{"compound": "HfSSe", "space_group": "C2/c", "system": "2D slab, 2-layer stack", "method": "LDA", "remark": "doubtful", "electron effective mass m* [mₑ]": 0.35}
{"compound": "Co₅Pt₂", "space_group": "C2/m", "method": "r²SCAN", "Drude plasma energy ħΩ_p [eV]": 5.55, "rms electron group velocity at E_F [×10⁵ m/s]": 4.30, "product of electrical resistivity ρ and carrier mean free path λ [×10⁻¹⁶ Ω m²]": 8.94, "minimum plasma frequency [eV]": 5.29, "largest principal plasma frequency [eV]": 5.80, "ρλ product along the best axis [×10⁻¹⁶ Ω m²]": 8.25}